Computed values

## LaSc2NSe2 (space group #164)
DFT (r2SCAN) results
lowest optical phonon at the zone centre (negative if imaginary): 92.35 cm⁻¹

## CaCu4As2 (space group #166)
r²SCAN + spin-orbit coupling results
remark: The undoped crystal's own electrons and holes change the coefficient by 10 μV/K or more up to 10²¹ per cm³ at 300 K, up to 10²¹ at 600 K and up to 10²¹ at 900 K, and the second set's often at heavier doping and lower temperature too. Those values, of which some even have their sign reversed, hang on the overlap, and on giving electrons and holes the same relaxation time. r2SCAN can close a real gap. HSE06 gives these bands no gap
undoped conductivity over relaxation time (300 K): 210 ×10¹⁸ per Ω m s
undoped conductivity over relaxation time (600 K): 210 ×10¹⁸ per Ω m s
undoped conductivity over relaxation time (900 K): 210 ×10¹⁸ per Ω m s

## Ba3Sc2O5Te (space group #123), evaluated at temperature T = 300 K
DFT (r2SCAN) results
lattice thermal conductivity (a): 4.8 W/(m K)
lattice thermal conductivity (b): 4.8 W/(m K)
lattice thermal conductivity (c): 2.1 W/(m K)

## SrLa4Al4TiO15 (space group #51)
DFT (r2SCAN) results
electrons per atom (filled shells, La 5d): 1.1
band centre from the valence band top (filled shells, La 5d): -2.64 eV
electrons per atom (filled shells, La 4f): 0.2
band centre from the valence band top (filled shells, La 4f): -1.63 eV
electrons per atom (filled shells, Al 3p): 0.6
band centre from the valence band top (filled shells, Al 3p): -3.94 eV